Calculated properties

According to DFT-HSE06, Ba2SbAsO6 (Fm-3m) (remark: doubtful: the cell and its end members may not have kept one structure) has a formation energy referenced to the R-3 phases of BaSbO3 and BaAsO3 of 5.409 meV per atom.